Simulation summary

crystal & space group & functional & result \\
\hline
InGaSe2 & I222 & DFT-PBE & conventional cell volume 427.6 Å³; number of formula units Z 4; volume per atom 26.73 Å³ \\
Zr3TaGe2 & P-3m1 & SG4 & volume of the unit cell 110.4 Å³; number of atoms in the cell 6 \\
barium strontium titanium oxide BaSrTi$_{2}$O$_{6}$ & Fm$\bar{3}$m, #225 & DFT-PBE & unit cell volume 506.2 Å³; number of atoms in the cell 40 \\
BN & P$\bar{6}$m2, #187 & rev-vdW-DF2 & conventional cell volume (4 atoms) 35.63 Å³ \\
CaHg3Ti4O12 & Im-3 & DFT (r2SCAN) & unit cell volume 453.6 Å³; number of formula units Z 2; volume per atom 11.34 Å³ \\
Ni3GaSb & Pnma & hybrid DFT (HSE06) & unit cell volume 277.2 Å³; number of formula units Z 4; volume per atom 13.86 Å³ \\
titanium tantalum carbide TiTaC$_{2}$ & R$\bar{3}$m, #166 & MACE-MPA-0 (machine-learned potential) & unit cell volume (hexagonal axes) 128.0 Å³; number of formula units Z 3 \\
Nb2CAs MAX phase & P63/mmc & optB88-vdW & cell volume V 116.1 Å³; number of formula units Z 2 \\